Simulation summary

| compound | symmetry | functional | remark | result |
|---|---|---|---|---|
| Li₂InGa₂ | R3̄m, #166 | DFT (PBE) | - | unit cell volume (hexagonal axes, Z = 3) 282.6 Å³ |
| RbTl3Te4 | I422 | r2SCAN+rVV10 | - | unit cell volume 551.0 Å³; number of formula units Z 2 |
| Ga₃AlN₂Sb₂ | P3m1, #156 | DFT (PBEsol) | doubtful: it relaxed to a cell whose proportions differ from the given one's by over 8% | volume of the conventional unit cell 138.2 Å³; number of formula units Z 1 |
| TaNi₂Al₂Ge | I4/mmm, #139 | HSE06 hybrid DFT | - | cell volume V 319.4 Å³; number of atoms in the cell 24 |
| Ru₂Cu | I4/mmm, #139 | WC | - | cell volume 77.91 Å³; number of atoms in the cell 6 |
| HgO | Imm2 | PBE+D4 | - | unit cell volume (Z = 2) 70.84 Å³ |
| Nd₂Pd₂O₅ | P4₂/m, #84 | HSE06 hybrid DFT | - | volume of the unit cell 241.4 Å³; number of formula units Z 2 |
| Pb₅S₂Se₂Te | R3m, #160 | DFT (PBEsol) | - | unit cell volume (hexagonal axes) 845.9 Å³; number of atoms in the cell 30 |
| perovskite barium zirconium trisulfide | Pnma, #62 | r2SCAN+rVV10 | - | conventional cell volume (20 atoms) 497.4 Å³ |
| ZrSi5N8 | Pm | SevenNet-0 (machine-learned potential) | - | unit cell volume (14 atoms) 164.6 Å³ |
| KTe₂O₆ | Fd3̄m, #227 | SevenNet-0 (machine-learned potential) | - | unit cell volume 1153 Å³; number of atoms in the cell 72 |
| YTc2Si2 | I4/mmm | r2SCAN meta-GGA | - | cell volume 170.6 Å³; number of formula units Z 2 |